First-principles data

## ZrGeTeSe3 in Cmc21, #36
r2SCAN+rVV10 shifted to the HSE06 gap results
na(589 nm): 3.48
refractive index nb at 589 nm: 3.50
refractive index along the c axis at 589 nm: 3.72

## Ba2Fe4AsP3 in Amm2, #38
r2SCAN results
bulk modulus K: 63 GPa

## amorphous HfO2, interstitial N, mean over sites
HSE06 results
remark: this method failed its lab check; a learned potential made the glass
effective correlation energy U for charge state 0: -0.05 eV
effective correlation energy U for charge state -1: 1.01 eV
effective correlation energy U for charge state -2: -0.89 eV

## orthorhombic Ca2Sn(001) on top of tetragonal SrHCl(001)
r2SCAN+rVV10 with HSE06 band edges results
valence band offset of the film with respect to the substrate: 4.43 eV
conduction band offset of the film with respect to the substrate: -0.24 eV